Computed values

Compound & Symmetry & Theory & Remark & Result \\
\hline
Ti$_5$MnGa$_2$ & I4/mmm & DFT (r2SCAN) & - & real part of the relative permittivity at 633 nm 5.4; absorptive part ε$_2$ of the complex permittivity for 633 nm light 23 \\
YAsS & Pnma & r²SCAN+SOC & The undoped crystal's own electrons and holes change the coefficient by 10 μV/K or more up to 10¹⁹ per cm³ at 300 K, up to 10¹⁹ at 600 K and up to 10²⁰ at 900 K, and the second set's often at heavier doping and lower temperature too. Those values, of which some even have their sign reversed, hang on the gap, and on giving electrons and holes the same relaxation time. r2SCAN usually makes a gap too narrow & Seebeck coefficient S$_c$ of the undoped material at 300 K 9 μV/K; Seebeck coefficient S$_c$ of the undoped material at 600 K -41 μV/K; Seebeck coefficient S$_c$ of the undoped material at 900 K -61 μV/K \\
AgO$_3$Se & C2/m, #12 & hybrid DFT (HSE06) & - & ε$_∞$ 5.08; real part of the refractive index 2.25; double refraction 0.475; below-gap reflectance 0.149; electronic polarisability 10.7 Å³ per formula unit \\
NbMo & C2/m & MACE-MPA-0 (machine-learned potential) & - & lowest ω$_{opt}$(Γ) (< 0 if imaginary) 172.2 cm^-1 \\
BaPtAl & Pnma & DFT (r2SCAN) & - & 5p orbital population per Ba atom (occupied states) 6.0; centroid of the occupied Ba 5p PDOS (E$_F$ = 0) -13.75 eV; 5d orbital population per Pt atom (occupied states) 9.3; centroid of the occupied Pt 5d PDOS (E$_F$ = 0) -3.41 eV; 3p orbital population per Al atom (occupied states) 2.2; centroid of the occupied Al 3p PDOS (E$_F$ = 0) -3.09 eV \\
Rb$_4$RuO$_4$ & C2/m & DFT (r2SCAN) & - & shortest Ru–O bond length 1.89 Å; shortest Rb–O bond length 2.75 Å \\
TlSnF3 & R-3 & rVV10 & - & lowest ω$_{opt}$(Γ) (< 0 if imaginary) 49.46 cm^-1 \\
GeWF$_6$ & R$\bar{3}$ & hybrid DFT (HSE06) & - & calculated bandgap 2.00 eV \\